DFT results

Q: What does r2SCAN give for Ag7InSr2 in P-4m2?
A: The interband ε2 (3 eV) is 2.9 and the interband ε2 (5 eV) is 3.4.

Task: estimate the r2SCAN result for AgAu2Ba5 in I4/mcm.
Answer: electrons outside the atoms per formula unit 0.04

Task: estimate the r2SCAN with spin–orbit coupling result for FGeLaMg in P4/nmm.
Answer: valence spin splitting 0.00 meV, valence spin splitting coefficient α 0.00 eV Å, conduction spin splitting 0.00 meV and conduction spin splitting coefficient α 0.00 eV Å

Q: What does r2SCAN+U give for Np3O10U2 in P-1?
A: The energy above hull is 0.0 meV/atom and the density is 11.01 g/cm³.

Q: What does r2SCAN give for Bi2CsNa2Y in Pmc21?
A: The density is 4.89 g/cm³, the energy above competing phases is 107 meV/atom and the cohesive energy is 2.56 eV/atom.

Q: What does r2SCAN give for IrLa3Sr in Imma?
A: The reflectance (450 nm) is 46 %, the reflectance (550 nm) is 54 %, the reflectance (633 nm) is 54 % and the reflectance (650 nm) is 53 %.

Task: estimate the r2SCAN result for CaCu2Al3 in P6/mmm.
Answer: formation energy -0.36 eV/atom

Task: estimate the HSEsol result for iron phosphorus trisulfide in C2/m.
Answer: theoretical band gap 2.41 eV

Q: What does PBEsol give for Co7Ru2Y3 in R-3m?
A: The density of states within about 0.4 eV of the Fermi level is 1.413 states/eV per atom, the spin polarisation near the Fermi level is -27.57 % and the largest spin moment on one atom is 1.194 μB.

Q: What does PBEsol give for CdIn2O6Zn2 in R3m (-1.5% biaxial strain parallel to (11-20))?
A: The lowest optical phonon at the zone centre (negative if imaginary) is 38.65 cm⁻¹.

Q: What does r2SCAN give for Pt2RhSb in Cmmm?
A: The field gradient Vzz (Rh) is 7.39 ×10²¹ V/m², the field gradient's asymmetry (Rh) is 0.98, the field gradient Vzz (Sb) is -12.3 ×10²¹ V/m², the field gradient's asymmetry (Sb) is 0.23, the quadrupole coupling size (Sb) is 162 MHz and the highest NQR line (Sb) is 48.1 MHz.

Q: What does r2SCAN with HSE06 band edges give for Cl on O's site in Ga4SiO8 in C2/m (site 4i at 0.35 0 0.54, in the growth that favours it most)?
A: The formation energy with Fermi level in mid gap is 1.18 eV.

Task: estimate the r2SCAN result for AuBNi3Y in P6/mmm.
Answer: electrons per atom (filled shells, Y 4d) 2.1, band centre from the Fermi level (filled shells, Y 4d) -3.21 eV, electrons per atom (filled shells, Ni 3d) 8.8, band centre from the Fermi level (filled shells, Ni 3d) -2.23 eV, electrons per atom (filled shells, Au 5d) 9.6 and band centre from the Fermi level (filled shells, Au 5d) -5.24 eV

Measurements on Sb2Se3 (Pnma) find an electron mass of 2.2 m_e.
Q: What does r2SCAN+rVV10 give for antimonselite (antimony triselenide)?
A: The mean electron effective mass is 0.19 m_e.

Task: estimate the r2SCAN result for Mg4Rh4Y3 in Immm.
Answer: field gradient Vzz (Mg) -0.94 ×10²¹ V/m², field gradient's asymmetry (Mg) 0.39, quadrupole coupling size (Mg) 4.53 MHz and highest NQR line (Mg) 1.32 MHz

Task: estimate the an optimally tuned hybrid with spin-orbit coupling result for O4Sc2Zn spinel.
Answer: theoretical band gap 5.67 eV